We ran r²SCAN+rVV10 on Sr2SeCl2 [P-3m1] and found that its ρ_calc is 3.72 g/cm3, its signed distance to the hull of all other phases (positive above) is 35 meV/atom and its atomization energy per atom is 4.52 eV per atom. When CdTe, doped with 10^19.5 cm⁻³ Ag, grown at 900 °C with anion share 1 is calculated with VASP (PBEsol with hybrid band edges), the log₁₀ of the free-hole density n_h in cm⁻³ is 17.80 and the log10 of the compensating charge density in cm⁻³ is 19.05.